Q: What does r2SCAN meta-GGA give for orthorhombic Rh2B (space group #43)?
A: The cell volume V is 565.0 Å³ and the number of atoms in the cell is 48.

Task: estimate the DFT-LDA result for CdHgSeTe (space group Pmm2).
Answer: cell volume V 120.5 Å³ and number of formula units Z 1

Task: estimate the HSE06+D3(BJ) result for trigonal Pt3SSe2Te3 (space group #156).
Answer: cell volume V (9 atoms) 185.0 Å³

Task: estimate the r2SCAN meta-GGA result for rhombohedral CuHf4N3 (space group #166).
Answer: cell volume V (hexagonal axes) 316.1 Å³ and number of formula units Z 3